Simulation summary

Y6NiPd in Pmc2_1, no. 26 by DFT (r2SCAN) → mean Bader basin volume (Y) 24.6 Å³, mean Bader basin volume (Ni) 34.2 Å³, mean Bader basin volume (Pd) 38.1 Å³
Pb6Sb2AsI3 in C2/m, no. 12 by r2SCAN+rVV10 → mean Bader basin volume (Pb) 29.1 Å³, mean Bader basin volume (Sb) 37.9 Å³, mean Bader basin volume (As) 30.9 Å³, mean Bader basin volume (I) 44.6 Å³
LaAgAl3 in I4mm by DFT (r2SCAN) → mean Bader basin volume (La) 23.5 Å³, mean Bader basin volume (Ag) 30.6 Å³, mean Bader basin volume (Al) 17.1 Å³
C4H12Cl2PdS2 in P2_1/c, no. 14 by r2SCAN+rVV10 → mean Bader basin volume (Pd) 19.7 Å³, mean Bader basin volume (C) 10.7 Å³, mean Bader basin volume (H) 6.0 Å³, mean Bader basin volume (S) 19.8 Å³, mean Bader basin volume (Cl) 30.1 Å³
Cs2PbZnCl6 in Fm-3m, no. 225 by r2SCAN+rVV10 → mean Bader basin volume (Cs) 37.9 Å³, mean Bader basin volume (Pb) 22.6 Å³, mean Bader basin volume (Zn) 10.2 Å³, mean Bader basin volume (Cl) 30.8 Å³
Ca3Pd2As3 in Cmcm, no. 63 by DFT (r2SCAN) → mean Bader basin volume (Ca) 14.0 Å³, mean Bader basin volume (Pd) 24.1 Å³, mean Bader basin volume (As) 28.1 Å³
Ba2LuAuO6 in Fm-3m by DFT (r2SCAN) → mean Bader basin volume (Ba) 22.1 Å³, mean Bader basin volume (Lu) 11.1 Å³, mean Bader basin volume (Au) 11.6 Å³, mean Bader basin volume (O) 12.8 Å³
MnCoPdAl in F-43m, no. 216 by DFT (r2SCAN) → mean Bader basin volume (Mn) 10.8 Å³, mean Bader basin volume (Co) 14.8 Å³, mean Bader basin volume (Pd) 20.5 Å³, mean Bader basin volume (Al) 6.6 Å³
Ag5Ga4 in I4/mmm, no. 139 by DFT (r2SCAN) → mean Bader basin volume (Ag) 17.7 Å³, mean Bader basin volume (Ga) 16.9 Å³
K2FeO3 in C2/c, no. 15 by r2SCAN+U → mean Bader basin volume (K) 18.4 Å³, mean Bader basin volume (Fe) 8.0 Å³, mean Bader basin volume (O) 15.6 Å³
BaPt3GaSi in Cmcm, no. 63 by DFT (r2SCAN) → mean Bader basin volume (Ba) 25.9 Å³, mean Bader basin volume (Pt) 27.3 Å³, mean Bader basin volume (Ga) 15.2 Å³, mean Bader basin volume (Si) 9.8 Å³
CsNaSn2Br6 in R3 by r2SCAN+rVV10 → mean Bader basin volume (Cs) 42.1 Å³, mean Bader basin volume (Na) 10.3 Å³, mean Bader basin volume (Sn) 24.5 Å³, mean Bader basin volume (Br) 42.7 Å³